Simulation summary

## CrMgCuTe3 in P2_1/m
r2SCAN+rVV10 results
remark: the magnetic order is undecided
magnetic moment: 3.01 μB per formula unit

## RuY2O5 in P2_1/c
r2SCAN+rVV10 results
magnetic moment: 0.00 μB per formula unit

## Fe2CoNi in P2/m
DFT (r2SCAN) results
magnetic moment per formula unit: 8.61 μB

## CoRe4V3 in Im-3m
DFT (r2SCAN) results
magnetic moment per formula unit: 2.35 μB

## TaCu16Y7O32 in P2
r2SCAN+U results
remark: the magnetic order is undecided
magnetic moment: 10.00 μB/formula unit

## Fe6ZrGe6 in P6/mmm
DFT (PBEsol) results
remark: other calculations of this phase find no net moment
total spin moment: 7.86 μB/formula unit

## VBiTe4 in P2/m
PBE+D3(BJ) results
remark: another spin order may be lower
magnetic moment per formula unit: 0.92 μB

## Bi2OS2 in P4/nmm
optB86b-vdW results
magnetic moment per formula unit: 0.00 μB